Calculated properties

r2SCAN with HSE06 band edges predicts that fluorine replacing oxygen (F_O) in monoclinic Na2Ga2GeO6 (C2/m, #12) (8j site at (0.22, 0.16, 0.69), most favorable growth conditions for the defect) (remark: further charges may be stable) has a formation energy in the +1 charge state with the Fermi level at the valence band maximum of -2.25 eV and a formation energy in the -1 charge state with the Fermi level at the valence band maximum of 7.50 eV. r2SCAN with HSE06 band edges gives indium replacing cadmium (In_Cd) in monoclinic Cu2CdSiTeSe3 (Cm, #8) (in the growth limit that most favours this defect) a formation energy in the +1 charge state with the Fermi level at the valence band maximum of -0.14 eV, a formation energy in the 0 charge state with the Fermi level at the valence band maximum of 1.02 eV and a formation energy in the -1 charge state with the Fermi level at the valence band maximum of 2.36 eV.